Computed values

Task: estimate the PBE result for GdMg6 (R-3m).
Answer: cell volume (hexagonal axes) 513.7 Å³ and number of formula units Z 3